Calculated properties

[r²SCAN] tetragonal LaPtGa2Si (I4mm): absorption cross section per particle volume (C_abs/V) for a small sphere immersed in water, 400 to 700 nm = 15 μm²/μm³, absorption cross section per particle volume (C_abs/V) for a small sphere immersed in water, 700 to 1350 nm = 5.1 μm²/μm³
[r2SCAN+U] tetragonal MgNi2O4 (I41/a): directionally averaged linear thermal expansion coefficient αL at 100 K = 1.1 ppm/°C, directionally averaged linear thermal expansion coefficient αL at 200 K = 4.3 ppm/°C, directionally averaged linear thermal expansion coefficient αL at 300 K = 6.3 ppm/°C, directionally averaged linear thermal expansion coefficient αL at 400 K = 7.3 ppm/°C, directionally averaged linear thermal expansion coefficient αL at 500 K = 7.9 ppm/°C, directionally averaged linear thermal expansion coefficient αL at 700 K = 8.5 ppm/°C
[r²SCAN] hexagonal NbGe (P63/mmc): enthalpy of formation = -0.10 eV/atom
[r²SCAN] Sr2HoSbO6 (P21/c): one-dimensional r.m.s. amplitude of vibration of strontium atoms at 298 K = 0.085 Å, one-dimensional r.m.s. amplitude of vibration of holmium atoms at 298 K = 0.059 Å, one-dimensional r.m.s. amplitude of vibration of antimony atoms at 298 K = 0.051 Å, one-dimensional r.m.s. amplitude of vibration of oxygen atoms at 298 K = 0.089 Å